Computed values

## Pd₈CuSi₂ in Immm, No. 71, (0 0 1) surface, film thickness 5.7 Å
PBEsol+DMFT results
Sommerfeld coefficient γ: 17.56 mJ/(mol K²)